Computed values

AuVO3 in Imma / r2SCAN / cell volume: 335.4 Å³ / number of formula units Z: 4